Simulation summary

Compound; System; experiment; Theory; Surface EA [eV]
21R-SiC; (01-12) facet, top layer Si, then C, Si, C and Si, from the bulk band edges; SiC (4H, P63mc): surface electron affinity = 3.7 eV (approximate); HSE06; 3.72